Calculated properties

Within r2SCAN meta-GGA, SZn [P3m1, trigonal] is found to have a highest phonon frequency of 343 cm-1, a highest longitudinal phonon frequency at gamma of 343 cm-1, a mean phonon frequency of 213 cm-1, a Debye temperature of the mean phonon frequency of 409 K, a widest phonon gap of 64 cm-1 and a zero point energy of 39.7 meV/atom. In the lab, SZn (phase not stated) shows a zone-centre LO phonon of 43.6 meV and a Debye temperature of 336 K.

Within r2SCAN meta-GGA, Ca$_{2}$In$_{5}$Mg [I4/mmm, tetragonal] is found to have an interband ε2 (3 eV) of 5.3 and an interband ε2 (5 eV) of 4.8.

Within r2SCAN with HSE06 band edges, antisite Si on the N sublattice in Ca$_{4}$N$_{4}$Si [P2$_{1}$/c, monoclinic] (site 4e at 0.4 0.53 0.6) (remark: further charges may be stable) is found to have a unpaired electrons (charge +2) of 1, a unpaired electrons (charge +1) of 0.00, a unpaired electrons (charge 0) of 1 and a unpaired electrons (charge -1) of 0.00.

Y2ZrZn3 [P-3m1] was studied in BEEF-vdW, where its density of states within about 0.4 eV of the Fermi level equals 0.945 states/eV per atom.

Cu$_{2}$GeMn [P4/mmm, tetragonal] was studied in r2SCAN meta-GGA, where its width of hyperbolic range equals 0.00 eV and its mean interband ε2 from 800 to 2500 nm equals 44.

Within r2SCAN meta-GGA, Pd$_{8}$Sb$_{2}$Te [C2/m, monoclinic] is found to have a field gradient Vzz (Sb) of 4.88 ×10²¹ V/m², a field gradient's asymmetry (Sb) of 0.70, a quadrupole coupling size (Sb) of 64.1 MHz and a highest NQR line (Sb) of 17.8 MHz.

Ba$_{3}$Ga$_{4}$Mg$_{7}$ [C2/m, monoclinic] was studied in r2SCAN meta-GGA, where its volume equals 27.0 Å³ per atom.

Within HSE06+SOC, the InGaP (75% In)–HgZnS (31.25% Hg) heterointerface, strained to Ge (110) is found to have a hole barrier from the first layer into the second of 0.773 eV, a calculated first layer's gap of 1.621 eV and a calculated second layer's gap of 1.912 eV.